HSE06+BSE predicts that GaAl<sub>3</sub>S<sub>4</sub>F<sub>4</sub> (space group P3m1) has a binding energy of the first direct exciton of 0.767 eV, a lowest optically allowed excitonic transition energy of 4.481 eV and an index of refraction at 589 nm (excitons included) of 2.052.
HSE06 hybrid DFT gives GaAu<sub>2</sub>Zr (1 1 0) (space group Fm-3m) (4.6 Å thick) (remark: doubtful: it includes the strain energy of another functional's geometry) an E<sub>surf</sub> of 1.1 J/m^2.